First-principles data

Q: What does GAM give for Sc2InAl3N6 (P-3m1, #164)?
A: The unit cell volume is 123.5 Å³ and the number of atoms in the cell is 12.

Q: What does MACE-MPA-0 (machine-learned potential) give for Ni3Cu3Sn2 (Pm, #6)?
A: The unit cell volume is 108.6 Å³ and the number of formula units Z is 1.